Compound & Space group & System & Functional & Remark & Result & experiment \\
\hline
monoclinic K$_{2}$CdO(O$_{2}$) & #9 & - & G0W0 from HSE06 & - & min. E$_{g}$^dir (G0W0, HSE06 start) 4.42 eV; excess of the smallest direct quasiparticle bandgap over the fundamental one in one-shot GW from HSE06 0.00 eV & - \\
rhombohedral ordered Sn$_{0.125}$Ge$_{0.875}$ & #146 & - & GFN1-xTB (tight binding) & - & volume per atom 22.7 Å³/atom & - \\
CdAt & P-3m1 & - & r2SCAN+rVV10 & - & energy above hull (E$_{hull}$) 56 meV per atom; calculated density 6.76 g cm⁻³; energy of formation including the spin-orbit interaction -0.254 eV/atom & - \\
perovskite KZnF3 & Pm-3m & - & PBE0 & - & static dielectric constant ε$_{0}$ 9.3 & static permittivity 8.85 \\
monoclinic ZrNbO$_{4}$F & #9 & - & r2SCAN & - & self-trapping energy of the electron polaron 0.37 eV; energy of the self-trapped electron level below the conduction band edge 1.05 eV; self-trapping energy of a metal- or metalloid-centered electron polaron 0.37 eV & - \\
triclinic C$_{11}$H$_{6}$ClMnO$_{4}$S & #2 & - & r2SCAN+rVV10 & - & electron occupation of the 2p subshell per oxygen atom 4.4; oxygen 2p band centre (filled states only, valence band top at zero) -6.29 eV; electron occupation of the 3p subshell per sulfur atom 4.2; sulfur 3p band centre (filled states only, valence band top at zero) -2.26 eV; electron occupation of the 3p subshell per chlorine atom 5.1; chlorine 3p band centre (filled states only, valence band top at zero) -2.98 eV & - \\
monoclinic Cs$_{2}$KH$_{6}$N$_{3}$ & #8 & - & LDA & doubtful: it includes the strain energy of another functional's geometry & formation energy per atom -0.50 eV/atom & - \\
CaZnSiO4·H2O & Cc & - & r2SCAN shifted to the HSE06 gap & - & RI (long-wavelength limit) 1.65; high-frequency relative permittivity 2.73; RI at 589 nm 1.67; birefringence in the long-wavelength limit 0.005; optical birefringence at 589 nm 0.005; V$_{d}$ 63 & refractive index 1.667 (clinohedrite, at 589 nm, single value for biaxial crystal), size of the birefringence 0.007 (clinohedrite, single crystal, at 589 nm) \\
rhombohedral Al$_{6}$BAs$_{7}$ & #160 & - & N12 & - & formation energy per atom -0.19 eV/atom & - \\
monoclinic BaIn$_{3}$Bi$_{2}$(001) surface & #12 & film thickness 7.9 Å & rev-vdW-DF2 & - & work function Φ 3.09 eV & - \\
tetragonal Sc$_{2}$MgP$_{2}$ & #127 & - & r2SCAN & - & 450 nm reflectance 44 %; 550 nm reflectance 46 %; 633 nm reflectance 51 %; 650 nm reflectance 51 % & - \\
RhVO4 & Cmcm & at 300 K & r2SCAN & - & frequency at which the normalised accumulated lattice thermal conductivity reaches 50% 72 1/cm; frequency at which the normalised accumulated lattice thermal conductivity reaches 90% 193 1/cm & - \\
triclinic ordered Sn$_{1.5}$Ge$_{1.5}$Cl$_{8}$ & #1 & ε_[100] = +3%, uniaxial & r2SCAN+rVV10 & - & a-axis length 6.519 Å; lattice parameter b 6.953 Å; c 13.05 Å; calculated density 3.251 g cm⁻³; mean NN distance 2.359 Å; min. Ge–1NN distance 2.187 Å & - \\
monoclinic NiScSbO$_{5}$ & #9 & - & r2SCAN+U & - & formation energy per atom -2.26 eV/atom & - \\
tetragonal Ga$_{4}$SnSb$_{2}$Se & #121 & - & HSE06+SOC & - & electrical conductivity per relaxation time σ/τ of the undoped material at 300 K 8.1e-06 ×10¹⁸ per Ω m s; electrical conductivity per relaxation time σ/τ of the undoped material at 600 K 0.0092 ×10¹⁸ per Ω m s; electrical conductivity per relaxation time σ/τ of the undoped material at 900 K 0.14 ×10¹⁸ per Ω m s & - \\
tetragonal La$_{2}$IrAu$_{3}$Ga$_{4}$ & #115 & - & r2SCAN & - & 450 nm reflectance 48 %; 550 nm reflectance 54 %; 633 nm reflectance 56 %; 650 nm reflectance 56 % & - \\
tetragonal InCrSbO$_{6}$ & #102 & - & r2SCAN+U & - & 298 K rms displacement ⟨u_c²⟩^(1/2) of indium atoms 0.054 Å; square root of the mean-square displacement (MSD) of In along an axis normal to c at 298 K 0.067 Å; 298 K rms displacement ⟨u_c²⟩^(1/2) of chromium atoms 0.051 Å; square root of the mean-square displacement (MSD) of Cr along an axis normal to c at 298 K 0.059 Å; 298 K rms displacement ⟨u_c²⟩^(1/2) of antimony atoms 0.049 Å; square root of the mean-square displacement (MSD) of Sb along an axis normal to c at 298 K 0.056 Å & - \\
Ta3In & P4/mmm & - & HSE12s & - & near-Fermi-level density of states (DOS, window half-width ≈ 0.2 eV) 0.433 states/eV per atom; mean carrier speed at the Fermi energy 4.614 10⁵ m/s; Hill shear modulus 86.45 GPa; E$_{Hill}$ 222.3 GPa; single-crystal elastic constant C11 262.0 GPa; single-crystal elastic constant C12 152.5 GPa & - \\
monoclinic CaMg(AsO$_{4}$)F & #15 & substitutional La on the Ca site (La$_{Ca}$), at the chemical potential limit most favorable to the defect & r2SCAN with HSE06 band edges & - & defect formation energy at the valence band maximum (q = +1) -3.50 eV; defect formation energy at the valence band maximum (q = -1) 6.77 eV & - \\
C14H13ClHgN4O3 & Cc & - & r2SCAN+rVV10 & - & energy above hull (E$_{hull}$) 384 meV per atom; cohesive energy E$_{c}$ 4.74 eV/atom; calculated density 2.33 g cm⁻³; energy of formation including the spin-orbit interaction -0.069 eV/atom & - \\
orthorhombic C$_{6}$H$_{6}$MnO$_{6}$S & #62 & - & r2SCAN+rVV10 & - & shortest H–O distance 0.98 Å; shortest H–C distance 1.08 Å; shortest C–O distance 1.26 Å; smallest carbon–carbon separation d$_{min}$ 1.39 Å; shortest C–S distance 1.71 Å; shortest Mn–O distance 2.14 Å & - \\
orthorhombic FeCrO$_{2}$Cl$_{2}$ & #25 & - & r2SCAN+U+rVV10 & - & net magnetization 0.36 T & - \\
c-BN(110)/trigonal Er$_{2}$O$_{2}$Se(01$\bar{1}$1) junction & - & - & r2SCAN+rVV10 with HSE06 band edges & 4f levels left out & valence-band edge of BN above that of Er$_{2}$O$_{2}$Se -1.60 eV; conduction-band edge of BN above that of Er$_{2}$O$_{2}$Se 1.22 eV & - \\
WC-type ZrSe & P-6m2 & - & r2SCAN & - & calculated electronic band gap 0.00 eV & - \\
LaCoSb2 & P4/nmm & - & r2SCAN+DMFT at 600 K with a fixed double counting & - & spectral weight on magnetic ions normalised to the total at the poorer edge of the DMFT energy gap, assigned 0 if there is no gap or a broad band sets it 0.00 % & - \\
hexagonal close-packed Re & - & - & r2SCAN & - & ħω_max 25 meV & - \\
Rb2CuZnF6 & I4/mmm & - & r2SCAN shifted to the HSE06 gap & - & absorption threshold for vertical transitions at α = 1 μm⁻¹ 4.66 eV; calculated offset of the absorption onset above the band gap 0.03 eV; absorption threshold for vertical transitions at α = 10 μm⁻¹ 5.72 eV; optical absorption coefficient for vertical transitions at a wavelength of 589 nm 0.00 per μm; ideal solar conversion efficiency of a 0.5 micron thick PV cell without phonon-assisted absorption 0.0 % & - \\
orthorhombic In$_{13}$Sn$_{3}$ & #38 & - & r2SCAN & - & electronic density of states N(E$_{F}$) with SO coupling 0.45 per eV per atom & - \\
cubic Rh$_{2}$ZnSi & #225 & - & r2SCAN & - & Fermi-level density of states 0.32 per eV per atom & - \\
monoclinic HfO$_{2}$ & - & Lu-Lu pair (Lu$_{Hf}$–Lu$_{Hf}$) & HSE06 & - & metastable trap level E$_{t}$ − E$_{v}$ (-/2-) 0.83 eV; metastable trap depth E$_{c}$ − E$_{t}$ (-/2-) 4.85 eV & - \\
tetragonal LiLa$_{2}$Ni$_{4}$Si$_{3}$ & #115 & - & r2SCAN & - & volume per atom 16.1 Å³/atom & - \\
tetragonal InS & #139 & - & r2SCAN & - & high-frequency relative permittivity 11.28; min. optical phonon freq. -32 1/cm; maximum phonon frequency ω$_{max}$ at Γ (with NAC) 302 1/cm; highest principal index of refraction 3.54; mean Born effective charge Z* of indium 3.52 e & - \\